DFT results

Within r²SCAN, Zr4IrAu (F-43m, #216) is found to have a formation energy per atom of -0.58 eV per atom. HfPd6Cu5 (Cmmm, #65) was studied in r²SCAN, where its formation energy per atom equals -0.35 eV per atom. Mo7Ir (I4/mmm) was studied in HSE, where its formation energy per atom equals 0.08 eV per atom. CsRb3P2O7 (C2/m, #12) was studied in r²SCAN, where its formation energy per atom equals -2.40 eV per atom. Within r²SCAN, TlRuCrO6 (P-31m, #162) is found to have a formation energy per atom of -1.32 eV per atom. Ca4Pt4SiGe3 (R3, #146) was studied in r²SCAN, where its formation energy per atom equals -0.98 eV per atom. Within r²SCAN, NaLiBe2P2 (P-3m1, #164) is found to have a formation energy per atom of -0.61 eV per atom. Ba2Sb (Fm-3m) was studied in TM, where its formation energy per atom equals -0.90 eV per atom. Within r2SCAN+rVV10, beta-HgO2 is found to have a formation energy per atom of -0.02 eV per atom. MgZnAl2GeTe3 (Pmc2_1, #26) was studied in HSE, where its formation energy per atom equals -0.54 eV per atom. Cd5Se2Te3 (Imm2, #44) was studied in r2SCAN+D4 (remark: doubtful: it includes the strain energy of another functional's geometry), where its formation energy per atom equals -0.61 eV per atom. Within r²SCAN, SrCaHf2O6 (Pmn21) is found to have a formation energy per atom of -3.64 eV per atom. Li2CdGeTe4 (I-42m, #121) was studied in r²SCAN, where its formation energy per atom equals -0.62 eV per atom. Within r²SCAN, Fe3GaC2 (P6_3/mmc, #194) (remark: doubtful: two programs disagree under PBEsol) is found to have a formation energy per atom of 0.27 eV per atom. CuCo2Ni (I-4m2, #119) was studied in GGA-PBEsol, where its formation energy per atom equals 0.09 eV per atom. YNbON2 (P1, #1) was studied in r²SCAN, where its formation energy per atom equals -2.12 eV per atom. In4GaPSb4 (R3m) was studied in GGA-PBEsol, where its formation energy per atom equals -0.07 eV per atom. SnCdSe2 (P3m1) was studied in r2SCAN+rVV10, where its formation energy per atom equals -0.37 eV per atom. Within r2SCAN+rVV10, Ti3N2 (R-3c, #167) is found to have a formation energy per atom of -1.68 eV per atom. Within r2SCAN+SOC, ZrVC (C2/m) is found to have a formation energy per atom of -0.61 eV per atom. Ni3Si (P6_3/mmc, #194) was studied in GGA-PBEsol, where its formation energy per atom equals -0.50 eV per atom. When Ni3Si (Pm-3m) is measured, the formation enthalpy is -149 kJ/mol (298 K). Within r2SCAN+rVV10, C12H8Br2MnN4 (Pnnm, #58) is found to have a formation energy per atom of -0.04 eV per atom. C36H36Fe2O2S2Sn (P1, #1) was studied in r2SCAN+rVV10, where its formation energy per atom equals -0.01 eV per atom. Hf5Ru3 (P4/mmm, #123) was studied in HSE, where its formation energy per atom equals -0.69 eV per atom.